First-principles data

rhombohedral Pb$_{3}$Cd$_{2}$S$_{3}$Te$_{2}$ (R3m) by HSE06 => V/N 26.9 Å^3/atom